DFT results

the 2D heterostructure ZrS3/antimonene was studied in r2SCAN+rVV10 with HSE06 band edges, where its electron barrier from the lower sheet into the upper equals -1.08 eV.

the 2D heterostructure InOBr/Bi2Se3 was studied in r2SCAN+rVV10 with HSE06 band edges, where its electron barrier from the lower sheet into the upper equals 1.13 eV.

the 2D heterostructure MgCl2/MgPSe3 was studied in r2SCAN+rVV10 with HSE06 band edges, where its electron barrier from the lower sheet into the upper equals 1.76 eV.